DFT results

Q: What does r2SCAN give for NiMo6Te8 in P1?
A: The worst-axis resistivity scaling figure of merit ρ0 × λ is 280 ×10⁻¹⁶ Ω m².

Q: What does r2SCAN give for Ca2Ni3CuP4 in P-4m2?
A: The reflectivity for light of wavelength 450 nm is 26 %, the reflectivity for light of wavelength 550 nm is 43 %, the reflectivity for light of wavelength 633 nm is 55 % and the reflectivity for light of wavelength 650 nm is 56 %.

Q: What does r²SCAN+SOC give for holes in Ba4In6O13 in Iba2 (remark: The undoped crystal's own electrons and holes change the coefficient by 10 μV/K or more up to 10¹⁸ per cm³ at 900 K, and the second set's often at heavier doping and lower temperature too. Those values hang on the gap, and on giving electrons and holes the same relaxation time. r2SCAN usually makes a gap too narrow. HSE06 gives these bands a gap of 1.65 eV)?
A: The Seebeck coefficient S at T = 300 K and doping concentration 1e+18 cm⁻³ is 501 uV/K, the Seebeck coefficient S at T = 300 K and doping concentration 1e+19 cm⁻³ is 303 uV/K, the Seebeck coefficient S at T = 300 K and doping concentration 1e+20 cm⁻³ is 110 uV/K and the Seebeck coefficient S at T = 300 K and doping concentration 1e+21 cm⁻³ is 14 uV/K.

Task: estimate the r2SCAN result for Zr2WTi2C5 in R3m (under uniaxial strain of -1% in the [0001] direction).
Answer: average lateral strain 0.232 %

Task: estimate the r²SCAN shifted to the HSE06 gap result for FrSb(AsO4)2 in P-3.
Answer: direct absorption edge (α = 1 μm⁻¹) 4.82 eV, theoretical absorption onset relative to the band gap 0.46 eV, direct absorption edge (α = 10 μm⁻¹) 5.51 eV, α at 589 nm (direct transitions only) 0.00 per μm and η_max of an ideal 0.5 μm thick solar cell (direct transitions only) 0.0 %

Q: What does r²SCAN+U+rVV10 give for Cs3Cd2MnBr9 in P-3m1?
A: The ΔE to next VB (same spin) is 0.18 eV.

Q: What does HSE12s give for Sb4Te4Se3S in P1 (under uniaxial strain of -1% in the [010] direction)?
A: The theoretical energy band gap is 0.00 eV.

Q: What does r²SCAN+U+rVV10 give for NiV2F12 in P-1?
A: The Vzz(Ni) is -0.52 ×10²¹ V/m², the EFG asymmetry parameter η at the Ni site is 0.56, the magnitude of CQ(Ni) is 2.05 MHz, the highest-frequency Ni NQR line is 1.08 MHz, the Vzz(V) is 0.84 ×10²¹ V/m² and the EFG asymmetry parameter η at the V site is 0.22.